Simulation summary

At the PBE+U level, Li6Eu6As17 in I-43m shows a computed lowest unoccupied minus highest occupied band energy on the Brillouin-zone sampling grid (can exceed the band gap, 0 if smaller than 0.1 eV) of 0.00 eV.
At the PBE+U level, FeMn₂O₉Sc₃ in P1̄, triclinic shows a computed lowest unoccupied minus highest occupied band energy on the Brillouin-zone sampling grid (can exceed the band gap, 0 if smaller than 0.1 eV) of 1.32 eV.
According to PBE+U, AgF₁₂Ni₅ in Cmmm, orthorhombic has a computed lowest unoccupied minus highest occupied band energy on the Brillouin-zone sampling grid (can exceed the band gap, 0 if smaller than 0.1 eV) of 0.00 eV.